Q: What does r2SCAN meta-GGA give for RhNa5Sb2 (Ibam)?
A: The net magnetic moment is 0.00 μB/formula unit.

Q: What does rVV10 give for VAu2 (Cmcm) (remark: in its own antiferromagnetic order)?
A: The net magnetic moment is 0.00 μB/formula unit.